Computed values

r2SCAN predicts that Li4Np3VSe8 (R-3m) has a Fermi-level density of states of 0.20 per eV per atom.
r2SCAN+U predicts that Sr3VSi2O8 (P-3m1) has a paramagnetic Curie temperature θp of -19 K.
r2SCAN with HSE06 band edges predicts that a vacant Rb site in trigonal Zn2NaRbP2 (P-3m1) has a charge-state transition level (0/−1) referenced to the VBM of 0.04 eV and a charge-state transition level (0/−1) under the CBM of 1.57 eV.
PBEsol0 predicts that C3Cl3BrN2S3 (P21/m) has a computed bandgap energy of 3.36 eV.
r2SCAN gives cubic AgCu4Gd (F-43m) a shortest Cu–Cu distance of 2.49 Å, a shortest Cu–Ag bond length of 2.95 Å and a shortest Gd–Cu bond length of 2.95 Å.
PBEsol with spin–orbit coupling gives rhombohedral Ga2Sc2Te (R-3m) a plasma frequency ωp of 2.7 eV, an rms electron speed at EF of 0.54 ×10⁶ m/s, a sum of the spin-up and spin-down DOS at the Fermi energy of 0.20 per eV per atom, a λe-ph of 0.14, a transport EPC parameter of 0.15 and a phonon energy at which the cumulative transport electron-phonon coupling reaches half its total of 23 meV.
vdW-DF-C09 predicts that orthorhombic HgCu2GeSe3Te (Ama2) (remark: doubtful: it includes the strain energy of another functional's geometry) has an energy relative to the Cm ordering of 6.163 meV per atom.
r2SCAN with HSE06 band edges gives a P substitutional on Si in burpalite (ZrCaNa2Si2O7F2) (4e (0.1, 0.12, 0.67), under optimal growth conditions for forming this defect) (remark: further charges may be stable) an E_f(q = +1, EF = E_VBM) of -3.41 eV and an E_f(q = -1, EF = E_VBM) of 6.75 eV.
PET-MAD-S 1.6+D3(BJ) (machine-learned potential) gives ZrSnPtS6 (P3m1) (+0.5% biaxial strain in the (0001) plane) an energy relative to the unstrained structure of 0.592 meV per atom and an average of the two in-plane principal stresses (tension taken as positive) of 0.890 GPa.
r2SCAN gives monoclinic NpCo2Rb2S4 (C2/m) a Drude plasma energy ħΩ_p of 1.38 eV, a root mean square (RMS) electron velocity on the Fermi surface of 2.74 ×10⁵ m/s, a product of resistivity and mean free path of 75.6 ×10⁻¹⁶ Ω m², an ωp,min of 0.11 eV, a maximum Drude plasma frequency of 2.36 eV and a ρ0λ along the best axis of 26.0 ×10⁻¹⁶ Ω m².
HSE06 with spin–orbit coupling gives mobile holes (h⁺) in monoclinic AlCl3 (C2/m) a peak τ-scaled power factor σS²/τ at 300 K of 16 ×10¹⁰ W/(m K² s), a peak τ-scaled power factor σS²/τ at 600 K of 28 ×10¹⁰ W/(m K² s) and a peak τ-scaled power factor σS²/τ at 900 K of 32 ×10¹⁰ W/(m K² s).
r2SCAN+rVV10 predicts that triclinic Li2TeO3 (P-1) has an energy above the convex hull of 0.0 meV per atom, a cohesive energy (E_coh) of 4.18 eV atom⁻¹, a density of 3.99 g/cm^3 and a formation energy with SOC of -1.793 eV atom⁻¹.
r2SCAN+rVV10 predicts that rhombohedral RbLaS2(10-14) on a half-Heusler ZrCoBi(110) substrate has a W_sep of 0.902 J/m^2, a shortest film–substrate distance of 2.40 Å and an interface dipole potential of -1.23 eV.
r2SCAN predicts that the 151Eu Mössbauer spectrum of Eu2AlH7 (C2/c) has a mean IS (vs. EuF3) of -11.8 mm/s.
r2SCAN with spin–orbit coupling predicts that negative charge carriers (e⁻) in chalcopyrite ZnGeAs2 (I-42d) (remark: The undoped crystal's own electrons and holes change the coefficient by 10 μV/K or more up to 10¹⁸ per cm³ at 900 K, and the second set's often at heavier doping and lower temperature too. Those values hang on the gap, and on giving electrons and holes the same relaxation time. r2SCAN usually makes a gap too narrow. HSE06 gives these bands a gap of 0.96 eV) has a thermoelectric power (TEP) at 600 K with doping of 1e+18 per cubic centimetre of -257 uV/K, a thermoelectric power (TEP) at 600 K with doping of 1e+19 per cubic centimetre of -178 uV/K and a thermoelectric power (TEP) at 600 K with doping of 1e+20 per cubic centimetre of -147 uV/K.
r2SCAN+U gives rhombohedral NiSiF6 (R-3) a mean atomic volume of 10.8 Å^3/atom.